First-principles data

formula  space group  functional  result
Ti<sub>2</sub>CoIrP<sub>2</sub>  Pmc2<sub>1</sub>  r2SCAN  cell volume V 155.3 Å³; number of atoms in the cell 12; volume per atom 12.94 Å³
Sr<sub>2</sub>MgGa<sub>2</sub>As<sub>4</sub>  C2/m  r2SCAN  unit cell volume (Z = 2) 433.8 Å³
bcc elemental iron  Im-3m  PBE  unit cell volume (2 atoms) 22.71 Å³
calcium monoaluminate  Pmmn  r2SCAN  unit cell volume 301.6 Å³; number of atoms in the cell 28
La<sub>4</sub>NiAl<sub>3</sub>  Pmm2  r²SCAN+rVV10  unit cell volume 218.7 Å³; number of formula units Z 1
LiCdAlTe3  Cm  HISS  cell volume 374.9 Å³; number of formula units Z 2; volume per atom 31.24 Å³
Sn<sub>4</sub>S<sub>3</sub>Se  Amm2  r²SCAN+rVV10  unit cell volume 393.8 Å³; number of formula units Z 2; volume per atom 24.61 Å³
chalcopyrite silver gallium diselenide  -  BLYP  volume of the unit cell 440.0 Å³; number of formula units Z 4
iron(IV) fluoride  P2<sub>1</sub>/c  HSE06  volume of the conventional unit cell (10 atoms) 145.9 Å³; volume per atom 14.59 Å³
Au<sub>2</sub>CuCl<sub>3</sub>  P-3m1  optB88-vdW  unit-cell volume (6 atoms) 117.0 Å³; volume per atom 19.49 Å³
lithium metaaluminate  P4<sub>1</sub>2<sub>1</sub>2  MACE-MPA-0 (machine-learned potential)  volume of the conventional unit cell 174.9 Å³; number of atoms in the cell 16
TiRu<sub>2</sub>IrO<sub>8</sub>  P2/m  PBE  conventional cell volume (12 atoms) 129.4 Å³
BaSrLaBiO<sub>6</sub>  Pc  HSE06  cell volume V (20 atoms) 326.6 Å³
RbAlS<sub>2</sub>  C2/c  PBEsol  volume of the conventional unit cell (16 atoms) 443.7 Å³; volume per atom 27.73 Å³
Li<sub>2</sub>NiO<sub>2</sub>  R-3m  PBEsol  cell volume V (hexagonal axes) 153.7 Å³; number of formula units Z 3
La<sub>8</sub>Al<sub>2</sub>Ge  C2/m  r2SCAN  volume of the conventional unit cell 687.3 Å³; number of formula units Z 2